Computed values

Crystal; Space group; Method; Total spin moment [μB per formula unit]
FeRu4Si3; Im-3m; r2SCAN+rVV10; 0.00